Computed values

Calculations on InBPSb [R3m] with r2SCAN+SOC yield an average DOS within approximately ±0.2 eV of the Fermi level of 0.229 states/eV per atom.